[GGA-PBEsol] Ti2NbNi3Cu3Al3 (Imm2, No. 44): unit cell volume = 310.9 Å³, number of formula units Z = 2
[r²SCAN] rock-salt SrTe (Fm-3m, No. 225): cell volume V = 301.6 Å³, number of atoms in the cell = 8
[revTPSS] Zn3In2S6 (P3m1): unit cell volume (Z = 1) = 238.4 Å³
[HSE] LiAg(OH)2 (C2/m): cell volume = 112.0 Å³, number of formula units Z = 2
[r²SCAN] NaCrTiO4 (P21/m): cell volume = 167.4 Å³, number of formula units Z = 2
[GGA-PBEsol] Zr3Nb3SiAs2 (P-62m, No. 189): unit cell volume = 159.3 Å³, number of formula units Z = 1
[r²SCAN] Hf2TiO6 (P-3m1): conventional cell volume = 91.61 Å³, number of formula units Z = 1
[r2SCAN+rVV10] Zr2S5 (P2_1/m, No. 11): volume of the unit cell (14 atoms) = 288.3 Å³, volume per atom = 20.59 Å³
[r²SCAN] SrGaSnH (P3m1): cell volume (4 atoms) = 88.48 Å³
[PET-OMat-S (machine-learned potential)] CuZnH3 (Pm-3m, No. 221): conventional cell volume = 43.46 Å³, number of atoms in the cell = 5
[GGA-PBE] HgCo2S4 (Fd-3m): unit cell volume (56 atoms) = 972.2 Å³, volume per atom = 17.36 Å³
[vdW-DF] tetragonal SnO (remark: doubtful: it relaxed to a cell whose proportions differ from the given one's by over 8%): unit cell volume (4 atoms) = 86.13 Å³
[DFT-LDA] WMo3N4 (P-3m1, No. 164): cell volume V = 77.92 Å³, number of formula units Z = 1, volume per atom = 9.740 Å³
[GGA-PBEsol] Sr2CaGa2As4 (C2/m): volume of the conventional unit cell = 441.0 Å³, number of atoms in the cell = 18
[GFN1-xTB (tight binding)] Ag8Pb (I4/mmm, No. 139): unit cell volume (Z = 2) = 347.8 Å³, volume per atom = 19.32 Å³
[HSE] ZnInAsTe (R3m, No. 160): volume of the unit cell (hexagonal axes) = 345.6 Å³, number of formula units Z = 3
[r²SCAN] Al5O6(AsO4) (P2/m, No. 10): unit cell volume (32 atoms) = 358.1 Å³
[GGA-PBEsol] RbAgO2 (Cmcm, No. 63): unit cell volume (Z = 4) = 336.5 Å³, volume per atom = 21.03 Å³
[r2SCAN+rVV10] Pb5H2Cl12 (P-1, No. 2): cell volume V (19 atoms) = 496.3 Å³, volume per atom = 26.12 Å³
[r²SCAN] YSc6InN8 (Cmmm): unit cell volume = 382.9 Å³, number of atoms in the cell = 32
[PET-OMat-S (machine-learned potential)] Nb2Ni (I4/mcm, No. 140): unit cell volume = 189.4 Å³, number of formula units Z = 4
[DFT-LDA] MoSiSb (P4/nmm): unit-cell volume (Z = 2) = 102.6 Å³
[r²SCAN] Ca2MgAg3Ga4 (P-4m2): cell volume = 208.2 Å³, number of formula units Z = 1
[HSEsol] IrZn15Sn16Sb32 (P-4, No. 81): volume of the unit cell = 1969 Å³, number of atoms in the cell = 64